Computed values

crystal; functional; main peak of electron energy loss by TDDFT [eV]
orthorhombic perovskite calcium titanium trioxide; time-dependent r2SCAN; 34.8